First-principles data

| Formula | Symmetry | Case | Functional | Site-averaged isomer shift δ_IS (rel. to Ru metal) [mm/s] |
|---|---|---|---|---|
| intermetallic Ru₄AgGa₅ | P4/mmm | 99Ru Mössbauer parameters | DFT-r2SCAN | -0.62 |
| intermetallic ScRu₃Ga₂ | Cmmm | 99Ru Mössbauer parameters | DFT-r2SCAN | -0.45 |
| intermetallic Zr₃TaRu₄ | R-3m | 99Ru Mössbauer parameters | DFT-r2SCAN | -0.05 |
| intermetallic ScTa₅Ru₆ | Cmmm | 99Ru Mössbauer parameters | DFT-r2SCAN | -0.03 |